Calculated properties

With SevenNet-0 (machine-learned potential), we obtain for WHfC2 [P-6m2, #187] a cell volume V (4 atoms) of 46.68 Å³.

Calculations on Ta5Sn [Cmmm, #65] with SOGGA yield a cell volume V (Z = 2) of 215.9 Å³ and a volume per atom of 17.99 Å³.

With rev-vdW-DF2, we obtain for CdSnGe2O4 [I4mm, #107] a cell volume V (Z = 2) of 251.9 Å³.

Calculations on Ba2AgCd [Amm2, #38] with r2SCAN yield a cell volume V of 307.3 Å³, a number of atoms in the cell of 8 and a volume per atom of 38.41 Å³.